First-principles data

We ran r2SCAN meta-GGA on Mn₂Fe₃Sn₃ [Pmmm] (on the lattice of Mn2Fe3Ga3) and found that its nearest-neighbor distance averaged over all atoms is 2.562 Å and its average distance from the Sn site to its 12 nearest neighbors is 2.660 Å.
We ran r²SCAN+rVV10 on CsZnO [Immm] and found that its formation energy is -1.22 eV per atom.
When Cu on Y's site in 2H-YCuO2 [P63/mmc] is calculated with r²SCAN with HSE06 band edges (remark: further charges may be stable), the (-/2-) charge transition level above the VBM is 2.06 eV, the (-/2-) charge transition level below the CBM is 1.88 eV, the (2-/4-) charge transition level above the VBM is 3.40 eV and the (2-/4-) charge transition level below the CBM is 0.54 eV.
When Ca₃AsBr₃ [Pm3̄m] is calculated with r²SCAN+rVV10, the main component Vzz of the EFG tensor at Ca is -4.20 ×10²¹ V/m², the quadrupole asymmetry parameter for calcium is 0.00, the Ca NQCC (absolute value) is 4.15 MHz, the highest NQR transition frequency for Ca is 0.888 MHz, the main component Vzz of the EFG tensor at As is 0.00 ×10²¹ V/m² and the main component Vzz of the EFG tensor at Br is -10.7 ×10²¹ V/m².